Calculated properties

r²SCAN+rVV10 predicts that an In(110)/cubic ZnS(100) junction (remark: this method failed a lab check: work of separation) has a W_sep of 0.915 J m⁻². r2SCAN predicts that La2AuAl7 [P4mm] (remark: metallic, and in good metals electrons carry most of the heat) has an electronic part of the thermal conductivity at 300 K derived from the electrical resistivity via the W–F law of 18 W/(m·K), a bulk/shear modulus ratio of 1.73, a longitudinal sound velocity of 5.27 km/s, a transverse elastic wave velocity v_t of 3.01 km/s, a v_m of 3.34 km/s, a Debye temperature of 360 K and a minimal lattice thermal conductivity (k_min) of 0.82 W/(m·K). SevenNet-0 (machine-learned potential) gives CsNaZnO2 [C2/c, No. 15] (remark: without LO-TO splitting) a highest-frequency Γ mode without LO–TO splitting of 471 cm-1. DD-RSH-CAM gives BaSr2TiSn2O9 [P3m1, No. 156] a calculated smallest direct gap of 6.267 eV. r²SCAN+rVV10 predicts that amorphous HfO0.8N0.8 (remark: a learned potential made the glass; this method failed its lab check; its conductivities tend to be low) has an Allen-Feldman thermal conductivity at 100 K of 0.419 W/(m·K), an Allen-Feldman thermal conductivity at 150 K of 0.564 W/(m·K), an Allen-Feldman thermal conductivity at 200 K of 0.678 W/(m·K), an Allen-Feldman thermal conductivity at 250 K of 0.764 W/(m·K), an Allen-Feldman thermal conductivity at 400 K of 0.905 W/(m·K) and an Allen-Feldman thermal conductivity at 500 K of 0.950 W/(m·K). r2SCAN predicts that YSc2Au [Immm, No. 71] has a V_zz(Y) of -3.91 ×10²¹ V/m², a quadrupole asymmetry parameter for yttrium of 0.92, a V_zz(Sc) of 3.47 ×10²¹ V/m², a quadrupole asymmetry parameter for scandium of 0.41, an unsigned quadrupole coupling constant (QCC) of Sc of 18.4 MHz and a highest zero-field quadrupole resonance frequency of the Sc nuclei of 3.88 MHz. OFR2 gives InAuSn [F-43m, No. 216] a density of states N(E) averaged over approximately E_F ± 0.2 eV of 0.335 states/eV per atom and a ⟨v_F⟩ of 10.71 10⁵ m/s. r2SCAN gives Nb4Ru(310) [C2/m, No. 12] a surface energy per unit area of 2.6 J m⁻².